Calculated properties

[r2SCAN+rVV10] LaYPSe (space group R3m): N_5d(E_F) of La in states/(eV·La atom) = 0.62, N_4f(E_F) of La in states/(eV·La atom) = 0.10, N_4d(E_F) of Y in states/(eV·Y atom) = 0.51, N_3p(E_F) of P in states/(eV·P atom) = 0.067, N_4p(E_F) of Se in states/(eV·Se atom) = 0.070
[r2SCAN+U] InUCl₄ (space group C2/c): electric field gradient V_zz at In = -4.49 ×10²¹ V/m², EFG asymmetry parameter η at the In site = 0.19, In NQCC (absolute value) = 83.7 MHz, highest NQR transition frequency for In = 13.9 MHz
[r²SCAN] Pd₂Au₄Bi₃ (space group C2/m): spectral reflectance R(λ) at 450 nm = 61 %, spectral reflectance R(λ) at 550 nm = 60 %, spectral reflectance R(λ) at 633 nm = 57 %, spectral reflectance R(λ) at 650 nm = 57 %
[r2SCAN with spin–orbit coupling] Na₂PdS₈O₂₆ (space group P2₁/c): spin-splitting energy ΔE (VB) = 0.00 meV, linear spin-splitting coefficient for holes = 0.00 eV Å, CB spin splitting = 0.00 meV, linear spin-splitting coefficient of the conduction band = 0.00 eV Å
[PBEsol+DMFT] NbCu₇ (space group Fm3̄m), -1.6% biaxial strain in the (001) plane: highest long-lived on-site d-electron moment in the paramagnetic (PM) phase = 1.033 Bohr magnetons, maximum short-time (τ = 0) d-shell moment = 2.012 Bohr magnetons, m*/m_band = 1.595
[GGA-PBEsol] BaGaSi₅ (space group Pnma): cell volume per atom = 20 Å^3/atom
[r2SCAN+rVV10 with HSE06 band edges] tetragonal Ga₂Te₅(121)/orthorhombic Sr₃P₄(110) heterojunction: valence-band edge of the film above that of the substrate = -0.04 eV, conduction-band edge of the film above that of the substrate = -0.04 eV
[r²SCAN] cadmium tin nitride (space group I4₁/amd): ρ = 8.281 g/cm³, mean nearest-neighbor separation = 2.191 Å, unit-cell edge length a = 4.635 Å, c-axis lattice parameter = 9.677 Å, average Sn-site bond length (6 nearest neighbors) = 2.270 Å
[GGA-PBEsol] B5P2As2Sb (space group R3m): cell volume per atom = 14 Å^3/atom
[HSE06 with spin–orbit coupling] junction between Al₀.₃₁₂₅In₀.₆₈₇₅P and Ga₀.₅₆₂₅Al₀.₄₃₇₅As grown on GaP₀.₅₆₂₅Sb₀.₄₃₇₅(001): conduction-band edge of the second layer above that of the first layer = 0.032 eV, valence-band edge of the first layer above that of the second layer = -0.402 eV, calculated band gap E_g of the first layer = 2.107 eV, calculated band gap E_g of the second layer = 1.737 eV
[r2SCAN+rVV10] C6H6 (space group Pbca): single-crystal elastic constant C11 = 12.5 GPa, single-crystal elastic constant C12 = 9.3 GPa, single-crystal elastic constant C13 = 6.7 GPa, single-crystal elastic constant C22 = 13.8 GPa, single-crystal elastic constant C23 = 6.3 GPa, single-crystal elastic constant C33 = 16.2 GPa
[r2SCAN with spin–orbit coupling] ε-tantalum nitride (space group P6̄2m) (remark: The undoped crystal's own electrons and holes change the coefficient by 10 μV/K or more up to 10²⁰ per cm³ at 300 K, up to 10²¹ at 600 K and up to 10²¹ at 900 K, and the second set's often at heavier doping and lower temperature too. Those values, of which some even have their sign reversed, hang on the overlap, and on giving electrons and holes the same relaxation time. r2SCAN can close a real gap. HSE06 gives these bands no gap): thermopower of the undoped material at room temperature assuming DOS-proportional scattering = 6 uV/K, thermopower of the undoped material at 600 K assuming DOS-proportional scattering = 13 uV/K, thermopower of the undoped material at 900 K assuming DOS-proportional scattering = 18 uV/K
[SevenNet-0 (machine-learned potential)] Sc4AuCu2Cd (space group R-3m): Voigt–Reuss–Hill shear modulus = 11.93 GPa, Hill Young's modulus E_H = 34.18 GPa, single-crystal elastic constant C11 = 106.9 GPa, single-crystal elastic constant C12 = 82.01 GPa, single-crystal elastic constant C13 = 69.90 GPa, single-crystal elastic constant C33 = 109.8 GPa
[r²SCAN] ordered MgNi₅As₁.₅P₀.₅ (space group C2), +3% biaxial strain in the (010) plane: density of states N(E) averaged over approximately E_F ± 0.4 eV = 0.617 states/eV per atom, strain-induced change in total energy = 14.83 meV/atom, ⟨σ_∥⟩ (tension positive) = 5.403 GPa
[AMSET without the carriers' screening of phonons (r2SCAN's bands fitted to HSE06's, with spin-orbit coupling)] Cs₂ZnO₂ (space group Ibam), temperature: 900, bands: hse06, carriers: electrons, doping: 19: AMSET electron drift mobility at T = 900 K = 6 cm²/(V s), electron drift mobility along the second-best axis at T = 900 K from AMSET = 6 cm²/(V s), ratio of POP to total scattering rate for electrons in the pristine crystal at T = 900 K = 93 %, Fröhlich scattering rate for electrons in the pristine material at 900 K = 769.5 per ps, μ_e (n = 10¹⁹ cm⁻³, 900 K, AMSET) = 5 cm²/(V s), AMSET n-type conductivity at 900 K for n = 10¹⁹ cm⁻³ = 9 S/cm
[r²SCAN] MgMn₂GeO₆ (space group R3) (remark: not the ground state): effective mass of electrons = 1.47 mₑ